First-principles data

compound	space group	functional	electron occupation of the 5p subshell per iodine atom	occupied I 5p band centre relative to the VBM [eV]
Ba<sub>4</sub>Fe<sub>2</sub>S<sub>4</sub>I<sub>5</sub>	I4/m, #87	r2SCAN+rVV10	5.7	-2.01